Simulation summary

Calculations on manganese copper zinc phosphide (MnCuZnP2) in C2/m, no. 12 with r2SCAN+rVV10 yield a magnetic moment per atom of 0.0 μB/atom.